Calculated properties

compound, space group, system, theory, remark, result, experiment
CaPdAsO6, P312, -, r²SCAN, -, convex hull distance ΔE_hull 93 meV per atom; cohesive energy of the solid 4.35 eV per atom; DOS at the Fermi level 0.50 per eV per atom; unrenormalized Sommerfeld coefficient γ_0 10.62 mJ/(mol K²); crystallographic density D_x 4.83 g/cm3, -
Sr2RuCu3Ge4, P-4m2, -, r²SCAN, -, convex hull distance ΔE_hull 67 meV per atom; cohesive energy of the solid 4.08 eV per atom; DOS at the Fermi level 0.44 per eV per atom; unrenormalized Sommerfeld coefficient γ_0 10.5 mJ/(mol K²); crystallographic density D_x 6.80 g/cm3, -
antiperovskite Ti3InC, -, -, PBEsol+DMFT, -, Sommerfeld parameter γ 9.945 mJ/(mol K²), -
AgGaS2, Cc, -, GGA-PBEsol, doubtful: it relaxed to a cell whose proportions differ from the given one's by over 8%, lowest zone-centre optic mode frequency (negative when imaginary) 33.02 cm^-1; orientation-averaged linear thermal expansion coefficient α_L(300 K) 5.479 ppm/°C; heat-capacity-weighted average of the mode Grüneisen parameters at 300 K 0.660; C_p at 300 K 91.16 J/(mol K); S(298.15 K) 135.84 J/(mol K), "AgGaS2 (I-42d): heat capacity 97.6 J/(mol K) (292 K), standard entropy 145.1 J/(mol K) (298 K, EMF); AgGaS2 (chalcopyrite, I-42d): linear thermal expansion coefficient 3.33 10⁻⁶/K (301 K, average over axes, X-ray powder diffraction)"
LiMoPO, Pmma, -, PBEsol+DMFT, -, Sommerfeld parameter γ 12.372 mJ/(mol K²), -
α-Co2Si, -, -, PBEsol+DMFT, -, Sommerfeld parameter γ 13.311 mJ/(mol K²), -
Mg2Pd2H, Cmce, -, "r2SCAN, harmonic, at constant volume", -, r2SCAN harmonic phonon heat capacity at 298 K 102.5 J/(mol K), -
ScRuCuGa, F-43m, -, r²SCAN, -, convex hull distance ΔE_hull 109 meV per atom; cohesive energy of the solid 4.65 eV per atom; DOS at the Fermi level 0.53 per eV per atom; unrenormalized Sommerfeld coefficient γ_0 5.04 mJ/(mol K²); crystallographic density D_x 7.89 g/cm3, -
NiIr7, Fm-3m, -, PBEsol+DMFT, -, Sommerfeld parameter γ 41.776 mJ/(mol K²), -
HfTi7N8, Fm-3m, -, r²SCAN, -, vibrational entropy at 50 K 6 J/(mol K); vibrational entropy at 100 K 45 J/(mol K); vibrational entropy at 200 K 157 J/(mol K); vibrational entropy at 298 K 262 J/(mol K); vibrational entropy at 600 K 499 J/(mol K); vibrational entropy at 1000 K 693 J/(mol K), -
FeSn with Cu on 3 of 12 Fe sites, -, -, r²SCAN, -, volume change on formation from the elements -5.53 %; enthalpy of formation 0.0367 eV/atom; reaction energy for formation from competing phases 0.050 eV/atom, -
LiMg2VNi2, I4_1/amd, "double counting: fixed, bands: pbesol, kelvin: 600", PBEsol+DMFT at 600 K with a fixed double counting, -, "smaller of the magnetic-ion shares of the valence and conduction band edge states in DMFT, taken as 0 when no gap exists or a wide band sets it 0.00 %; electronic heat capacity coefficient by DMFT 16.8 mJ/(mol K²)", -